Calculated properties

Within DFT (r2SCAN), the La-Mg-Ag compound La$_4$Mg$_3$Ag (P4/mmm, #123) is found to have a net moment of 0.01 μB per atom.
K2PrSmS4 (P2/m) was studied in r²SCAN+rVV10, where its energy of formation equals -2.15 eV per atom.
MnSO4 (P-1) was studied in r²SCAN+U, where its electrons per atom (filled shells, Mn 3d) equals 5.1, its band centre from the valence band top (filled shells, Mn 3d) equals -2.78 eV, its electrons per atom (filled shells, S 3p) equals 1.2, its band centre from the valence band top (filled shells, S 3p) equals -7.42 eV, its electrons per atom (filled shells, O 2p) equals 4.9 and its band centre from the valence band top (filled shells, O 2p) equals -4.18 eV.
ZnGaF$_5$ (zinc gallium fluoride) (P-1, #2) (carriers: electrons) was studied in HSE06 with spin-orbit coupling where it matters, at 300 K, where its density-of-states mass of the electrons in HSE06 equals 0.48 mₑ.
the Ba-Ag-Au-Sn compound BaAgAu$_2$Sn (I-4m2, #119) was studied in DFT (r2SCAN), where its states at Fermi level with spin-orbit coupling equals 0.40 per eV per atom.
Within DFT (r2SCAN), the (11-20) surface of ZnAlAsS (R3m) (ending in ZnAlAsS over ZnAlAsS) is found to have a surface energy of 0.65 J/m².
Within r²SCAN shifted to the HSE06 gap, Au(BF$_4$)F (P4/n, #85) is found to have a calculated onset above band gap of 0.08 eV, an onset of direct absorption at 10 per μm of 2.66 eV, a direct absorption at 589 nm of 0.00 per μm and an efficiency of an ideal solar cell 0.5 μm thick by direct absorption of 9.1 %.
KMg$_2$FeAlSi$_3$O$_{12}$ (P1, #1) was studied in hybrid DFT (HSE06), where its calculated least direct gap equals 3.02 eV.
La2NiGa (R3m) was studied in DFT-LDA, where its density of states within about 0.2 eV of the Fermi level equals 0.958 states/eV per atom and its mean Fermi velocity equals 2.763 10⁵ m/s.
The (010) surface of Sn2Si5C (Cm) (3.9 Å film) was studied in hybrid DFT (HSE06), where its surface ionization energy equals 4.94 eV.
Electrons in InSiTe3 (P-31m) was studied in HSE06+SOC, where its highest power factor over relaxation time (300 K) equals 8.0 ×10¹⁰ W/(m K² s), its highest power factor over relaxation time (600 K) equals 26 ×10¹⁰ W/(m K² s) and its highest power factor over relaxation time (900 K) equals 45 ×10¹⁰ W/(m K² s).
Cs2NpB2O7 (C2/c) was studied in r²SCAN+U, where its energy above hull equals 0.0 meV/atom and its density equals 5.08 g/cm³.